DFT results

| Formula | Space group | Functional | Volume of the unit cell (hexagonal axes) [Å³] | Number of formula units Z |
|---|---|---|---|---|
| Cd7ZnS7Se | R3m | SevenNet-l3i5 (machine-learned potential) | 1242 | 3 |